DFT results

Task: estimate the HSE06 hybrid DFT result for orthorhombic GaInMn [Amm2] (remark: doubtful).
Answer: unit cell volume 256.3 Å³, number of atoms in the cell 12 and volume per atom 21.36 Å³

Q: What does r2SCAN meta-GGA give for rhombohedral O3RuTi [R3c]?
A: The unit cell volume (hexagonal axes, 30 atoms) is 308.2 Å³.